Simulation summary

## copper aluminate (space group I4₁/amd, no. 141)
r2SCAN+U results
hull distance: 42 meV atom⁻¹
ρ_calc: 4.61 g/cm^3
expt.: CuAl2O4 (spinel, Fd-3m): density = 4.625 g/cm³ (X-ray density)

## Ge3 Ni1 Y1(0 0 1) slab (space group Cmmm, no. 65), a half layer of YGe termination above NiGe₂
r²SCAN results
workfunction: 3.72 eV